formula & space group & functional & result \\
\hline
RhSiSe3Cl & P21/m & r²SCAN+rVV10 & unit cell volume (Z = 2) 286.0 Å³; volume per atom 23.83 Å³ \\
ordered GaSb$_{0.25}$As$_{0.75}$ & I$\bar{4}$2m, No. 121 & LDA & cell volume V (16 atoms) 379.7 Å³ \\
ZrSi & F-43m & PBE+D2 & unit-cell volume (Z = 4) 216.2 Å³ \\
Mn2Co & I4/mmm & r2SCAN & unit-cell volume (6 atoms) 75.24 Å³; volume per atom 12.54 Å³ \\
Cd2PbO4 & Fd-3m & LDA & conventional cell volume 795.3 Å³; number of formula units Z 8 \\
Sn2GeSi5 & P1 & GFN1-xTB (tight binding) & unit-cell volume 390.8 Å³; number of atoms in the cell 16; volume per atom 24.42 Å³ \\
Bi2Ge2O7 & C2/m & r2SCAN & cell volume V 324.5 Å³; number of atoms in the cell 22; volume per atom 14.75 Å³ \\
CsCoCl3 & P63/mmc & r2SCAN & cell volume 272.0 Å³; number of formula units Z 2 \\
Pd$_5$Zn$_2$Si & Pbam, No. 55 & r2SCAN & volume of the conventional unit cell 225.3 Å³; number of atoms in the cell 16 \\
Ti$_2$Sn$_3$O$_{10}$ & Cmm2, No. 35 & HSE06 & unit-cell volume (60 atoms) 679.8 Å³ \\
SrPtNi & Imma & r²SCAN+rVV10 & unit cell volume (Z = 4) 215.8 Å³ \\
Hf3MoC3N & Amm2 & PBEsol & cell volume V 183.5 Å³; number of formula units Z 2; volume per atom 11.47 Å³ \\
Pd$_4$PtSe & C2/m, No. 12 & r2SCAN & cell volume (12 atoms) 184.8 Å³ \\
Mg$_{12}$Pd$_5$Ga$_2$ & C2/m, No. 12 & r2SCAN & conventional cell volume (Z = 2) 708.7 Å³ \\
Sr$_3$Nb$_2$O$_8$ & R$\bar{3}$m, No. 166 & PBEsol & unit cell volume (hexagonal axes, Z = 3) 602.6 Å³ \\
InGaAlSb$_3$ & Imm2, No. 44 & r²SCAN+rVV10 & unit cell volume 368.0 Å³; number of formula units Z 2 \\